Calculated properties

r2SCAN run on Mn9O8Cl2 (P1, triclinic) finished: density = 4.31 g/cm³, energy above competing phases = 70 meV/atom, cohesive energy = 4.65 eV/atom
r2SCAN run on Cr2NiB2 (Immm, orthorhombic), NM calculation finished: density = 7.06 g/cm³, cohesive energy = 5.09 eV/atom, states at Fermi level = 0.52 per eV per atom
r2SCAN run on TiFeGe (Pnma, orthorhombic) finished: density = 6.83 g/cm³, energy above competing phases = -51 meV/atom, cohesive energy = 4.92 eV/atom, states at Fermi level = 0.25 per eV per atom
r2SCAN+U run on KFe2F7 (I4/mmm) finished: density = 3.91 g/cm³, energy above competing phases = 88 meV/atom
r2SCAN run on YPdH3 (Cmcm) finished: density = 6.38 g/cm³, cohesive energy = 3.66 eV/atom, states at Fermi level = 0.272 per eV per atom
r2SCAN+rVV10 run on Ba2Th5Si12 (P6/mmm, hexagonal) finished: density = 6.70 g/cm³, energy above competing phases = 46 meV/atom, cohesive energy = 5.55 eV/atom, states at Fermi level = 0.51 per eV per atom
r2SCAN run on Li2Mg2In (R3m, rhombohedral) finished: density = 2.99 g/cm³, energy above competing phases = 28 meV/atom, states at Fermi level = 0.25 per eV per atom
r2SCAN run on Fe2Co (P4/nmm) finished: density = 8.29 g/cm³, energy above competing phases = 9 meV/atom, cohesive energy = 4.84 eV/atom, states at Fermi level = 0.46 per eV per atom
r2SCAN run on BeIn2Se4 (I-42m, tetragonal) finished: density = 5.03 g/cm³, energy above competing phases = -5 meV/atom, cohesive energy = 3.44 eV/atom
rev-vdW-DF2 run on LiSnF3 (P6_3mc, hexagonal) finished: density = 4.36 g/cm³, energy above competing phases = 16 meV/atom
r2SCAN run on BaCdSn (C2/m, monoclinic) finished: density = 6.37 g/cm³, energy above competing phases = 37 meV/atom, cohesive energy = 2.75 eV/atom, states at Fermi level = 0.13 per eV per atom
PBEsol run on Ta3HfC4 (P4/mmm, tetragonal) finished: density = 14.22 g/cm³, mean distance to the nearest neighbour = 2.227 Å, lattice constant a = 3.167 Å, lattice constant c = 8.960 Å, mean distance from the Hf site to its 6 nearest neighbours = 2.249 Å